Cs$_{2}$K$_{3}$TlBr$_{6}$ in C2/m by r²SCAN+rVV10 shifted to the HSE06 gap => onset of direct absorption at 1 per μm 4.84 eV, calculated onset above band gap 0.08 eV, onset of direct absorption at 10 per μm 5.23 eV, direct absorption at 589 nm 0.00 per μm, efficiency of an ideal solar cell 0.5 μm thick by direct absorption 0.0 %
Cs$_{2}$H$_{4}$TeO$_{6}$ in C2/c by r²SCAN+rVV10 shifted to the HSE06 gap => onset of direct absorption at 1 per μm 5.16 eV, calculated onset above band gap 0.37 eV, onset of direct absorption at 10 per μm 6.24 eV, direct absorption at 589 nm 0.00 per μm, efficiency of an ideal solar cell 0.5 μm thick by direct absorption 0.0 %
C$_{9}$H$_{11}$N$_{3}$O$_{2}$S in Cc by r²SCAN+rVV10 shifted to the HSE06 gap => onset of direct absorption at 1 per μm 3.33 eV, calculated onset above band gap 0.00 eV, onset of direct absorption at 10 per μm 3.34 eV, direct absorption at 589 nm 0.00 per μm, efficiency of an ideal solar cell 0.5 μm thick by direct absorption 2.1 %
Tl5YF8 in I-4 by r²SCAN shifted to the HSE06 gap => onset of direct absorption at 1 per μm 3.98 eV, calculated onset above band gap 0.01 eV, onset of direct absorption at 10 per μm 4.43 eV, direct absorption at 589 nm 0.00 per μm, efficiency of an ideal solar cell 0.5 μm thick by direct absorption 0.0 %
CsDyMnCl$_{6}$ in P312 by r²SCAN+U+rVV10 shifted to the HSE06 gap (remark: 4f levels left out) => onset of direct absorption at 1 per μm 5.70 eV, calculated onset above band gap 0.22 eV, onset of direct absorption at 10 per μm 6.68 eV, direct absorption at 589 nm 0.00 per μm, efficiency of an ideal solar cell 0.5 μm thick by direct absorption 0.0 %
ZrPN₃ in C2/c, No. 15 by r²SCAN shifted to the HSE06 gap => onset of direct absorption at 1 per μm 3.67 eV, calculated onset above band gap 0.50 eV, onset of direct absorption at 10 per μm 3.96 eV, direct absorption at 589 nm 0.00 per μm, efficiency of an ideal solar cell 0.5 μm thick by direct absorption 0.6 %
C$_{11}$H$_{18}$Cl$_{2}$N$_{4}$OPdS in P$\bar{1}$ by r²SCAN+rVV10 shifted to the HSE06 gap => onset of direct absorption at 1 per μm 4.72 eV, calculated onset above band gap 0.06 eV, onset of direct absorption at 10 per μm 5.21 eV, direct absorption at 589 nm 0.00 per μm, efficiency of an ideal solar cell 0.5 μm thick by direct absorption 0.0 %
RbCu(BF$_{4}$)$_{2}$ in R$\bar{3}$ by r²SCAN shifted to the HSE06 gap => onset of direct absorption at 1 per μm 7.34 eV, calculated onset above band gap 3.00 eV, onset of direct absorption at 10 per μm 10.82 eV, direct absorption at 589 nm 0.00 per μm, efficiency of an ideal solar cell 0.5 μm thick by direct absorption 0.0 %
Ba3MgPtO6 in R-3c by r²SCAN shifted to the HSE06 gap => onset of direct absorption at 1 per μm 4.53 eV, calculated onset above band gap 0.13 eV, onset of direct absorption at 10 per μm 4.74 eV, direct absorption at 589 nm 0.00 per μm, efficiency of an ideal solar cell 0.5 μm thick by direct absorption 0.0 %
CsAgPmCl$_{5}$ in C2/c by r²SCAN+rVV10 shifted to the HSE06 gap (remark: 4f levels left out) => onset of direct absorption at 1 per μm 4.96 eV, calculated onset above band gap 0.27 eV, onset of direct absorption at 10 per μm 5.42 eV, direct absorption at 589 nm 0.00 per μm, efficiency of an ideal solar cell 0.5 μm thick by direct absorption 0.0 %
C$_{6}$H$_{2}$N$_{3}$Cl$_{3}$ in P2$_{1}$ by r²SCAN+rVV10 shifted to the HSE06 gap => onset of direct absorption at 1 per μm 4.24 eV, calculated onset above band gap 0.16 eV, onset of direct absorption at 10 per μm 4.35 eV, direct absorption at 589 nm 0.00 per μm, efficiency of an ideal solar cell 0.5 μm thick by direct absorption 0.0 %
Na$_{10}$O$_{3}$Br$_{4}$ in I4/mmm by r²SCAN shifted to the HSE06 gap => onset of direct absorption at 1 per μm 3.43 eV, calculated onset above band gap 0.04 eV, onset of direct absorption at 10 per μm 5.30 eV, direct absorption at 589 nm 0.00 per μm, efficiency of an ideal solar cell 0.5 μm thick by direct absorption 1.5 %
Ca(BF$_{4}$)F in C2/c by r²SCAN shifted to the HSE06 gap => onset of direct absorption at 1 per μm 9.07 eV, calculated onset above band gap 0.06 eV, onset of direct absorption at 10 per μm 10.80 eV, direct absorption at 589 nm 0.00 per μm, efficiency of an ideal solar cell 0.5 μm thick by direct absorption 0.0 %
CaAgF$_{5}$ in P$\bar{1}$ by r²SCAN shifted to the HSE06 gap => onset of direct absorption at 1 per μm 3.01 eV, calculated onset above band gap 0.06 eV, onset of direct absorption at 10 per μm 3.79 eV, direct absorption at 589 nm 0.00 per μm, efficiency of an ideal solar cell 0.5 μm thick by direct absorption 3.8 %
matlockite-type CaIF in P4/nmm by r²SCAN shifted to the HSE06 gap with spin–orbit coupling => onset of direct absorption at 1 per μm 5.18 eV, calculated onset above band gap 0.16 eV, onset of direct absorption at 10 per μm 5.60 eV, direct absorption at 589 nm 0.00 per μm, efficiency of an ideal solar cell 0.5 μm thick by direct absorption 0.0 %
C$_{10}$H$_{14}$Cu$_{2}$I$_{2}$N$_{4}$Se$_{2}$ in P2$_{1}$/c by r²SCAN+rVV10 shifted to the HSE06 gap => onset of direct absorption at 1 per μm 3.56 eV, calculated onset above band gap 0.01 eV, onset of direct absorption at 10 per μm 3.63 eV, direct absorption at 589 nm 0.00 per μm, efficiency of an ideal solar cell 0.5 μm thick by direct absorption 1.0 %
NaLaCl$_{4}$ in C2/c by r²SCAN+rVV10 shifted to the HSE06 gap => onset of direct absorption at 1 per μm 6.14 eV, calculated onset above band gap 0.10 eV, onset of direct absorption at 10 per μm 6.22 eV, direct absorption at 589 nm 0.00 per μm, efficiency of an ideal solar cell 0.5 μm thick by direct absorption 0.0 %
Cs$_{2}$PbV$_{2}$O$_{7}$ in R$\bar{3}$m by r²SCAN shifted to the HSE06 gap => onset of direct absorption at 1 per μm 4.50 eV, calculated onset above band gap 0.05 eV, onset of direct absorption at 10 per μm 4.97 eV, direct absorption at 589 nm 0.00 per μm, efficiency of an ideal solar cell 0.5 μm thick by direct absorption 0.0 %
LuNbO$_{4}$ in C2/m by r²SCAN shifted to the HSE06 gap => onset of direct absorption at 1 per μm 5.36 eV, calculated onset above band gap 0.46 eV, onset of direct absorption at 10 per μm 5.69 eV, direct absorption at 589 nm 0.00 per μm, efficiency of an ideal solar cell 0.5 μm thick by direct absorption 0.0 %
BaV(AsO$_{4}$)$_{2}$ in C2/m by r²SCAN+U shifted to the HSE06 gap => onset of direct absorption at 1 per μm 3.26 eV, calculated onset above band gap 0.21 eV, onset of direct absorption at 10 per μm 4.43 eV, direct absorption at 589 nm 0.00 per μm, efficiency of an ideal solar cell 0.5 μm thick by direct absorption 1.1 %
Ca3WO6 in P21/c by r²SCAN shifted to the HSE06 gap => onset of direct absorption at 1 per μm 4.96 eV, calculated onset above band gap 0.26 eV, onset of direct absorption at 10 per μm 5.12 eV, direct absorption at 589 nm 0.00 per μm, efficiency of an ideal solar cell 0.5 μm thick by direct absorption 0.0 %
KCu$_{2}$TaS$_{4}$ in Ama2 by r²SCAN shifted to the HSE06 gap => onset of direct absorption at 1 per μm 3.30 eV, calculated onset above band gap 0.26 eV, onset of direct absorption at 10 per μm 3.54 eV, direct absorption at 589 nm 0.00 per μm, efficiency of an ideal solar cell 0.5 μm thick by direct absorption 2.3 %
K$_{5}$NaBr$_{6}$ in C2/m by r²SCAN+rVV10 shifted to the HSE06 gap => onset of direct absorption at 1 per μm 5.60 eV, calculated onset above band gap 0.02 eV, onset of direct absorption at 10 per μm 6.34 eV, direct absorption at 589 nm 0.00 per μm, efficiency of an ideal solar cell 0.5 μm thick by direct absorption 0.0 %
NaPaTiO5 in C2/c by r²SCAN shifted to the HSE06 gap => onset of direct absorption at 1 per μm 5.67 eV, calculated onset above band gap 0.28 eV, onset of direct absorption at 10 per μm 5.91 eV, direct absorption at 589 nm 0.00 per μm, efficiency of an ideal solar cell 0.5 μm thick by direct absorption 0.0 %
RbMnPuCl₆ in P3̄1c, No. 163 by r²SCAN+U+rVV10 shifted to the HSE06 gap => onset of direct absorption at 1 per μm 5.74 eV, calculated onset above band gap 2.14 eV, onset of direct absorption at 10 per μm 6.40 eV, direct absorption at 589 nm 0.00 per μm, efficiency of an ideal solar cell 0.5 μm thick by direct absorption 0.1 %
AgFeBrCl$_{3}$ in P1 by r²SCAN+U+rVV10 shifted to the HSE06 gap => onset of direct absorption at 1 per μm 2.97 eV, calculated onset above band gap 0.16 eV, onset of direct absorption at 10 per μm 3.00 eV, direct absorption at 589 nm 0.00 per μm, efficiency of an ideal solar cell 0.5 μm thick by direct absorption 4.7 %
CsAlGeO$_{4}$ in Imm2 by r²SCAN shifted to the HSE06 gap => onset of direct absorption at 1 per μm 6.34 eV, calculated onset above band gap 0.69 eV, onset of direct absorption at 10 per μm 7.01 eV, direct absorption at 589 nm 0.00 per μm, efficiency of an ideal solar cell 0.5 μm thick by direct absorption 0.0 %
CoGaCrO$_{4}$ in P4$_{1}$22 by r²SCAN+U shifted to the HSE06 gap => onset of direct absorption at 1 per μm 4.37 eV, calculated onset above band gap 0.24 eV, onset of direct absorption at 10 per μm 4.59 eV, direct absorption at 589 nm 0.00 per μm, efficiency of an ideal solar cell 0.5 μm thick by direct absorption 0.0 %
Rb$_{3}$NaMn$_{2}$Cl$_{8}$ in P$\bar{3}$m1 by r²SCAN+U+rVV10 shifted to the HSE06 gap => onset of direct absorption at 1 per μm 5.53 eV, calculated onset above band gap 0.21 eV, onset of direct absorption at 10 per μm 6.63 eV, direct absorption at 589 nm 0.00 per μm, efficiency of an ideal solar cell 0.5 μm thick by direct absorption 0.0 %
LiNb$_{13}$O$_{33}$ in C2/m by r²SCAN shifted to the HSE06 gap => onset of direct absorption at 1 per μm 4.26 eV, calculated onset above band gap 1.07 eV, onset of direct absorption at 10 per μm 4.50 eV, direct absorption at 589 nm 0.00 per μm, efficiency of an ideal solar cell 0.5 μm thick by direct absorption 0.0 %
CsRbTlCl$_{3}$ in P2$_{1}$/m by r²SCAN+rVV10 shifted to the HSE06 gap => onset of direct absorption at 1 per μm 4.39 eV, calculated onset above band gap 0.03 eV, onset of direct absorption at 10 per μm 4.40 eV, direct absorption at 589 nm 0.00 per μm, efficiency of an ideal solar cell 0.5 μm thick by direct absorption 0.0 %
Cs$_{2}$LiVF$_{6}$ in C2/m by r²SCAN+U shifted to the HSE06 gap => onset of direct absorption at 1 per μm 7.24 eV, calculated onset above band gap 3.62 eV, onset of direct absorption at 10 per μm 7.53 eV, direct absorption at 589 nm 0.00 per μm, efficiency of an ideal solar cell 0.5 μm thick by direct absorption 0.1 %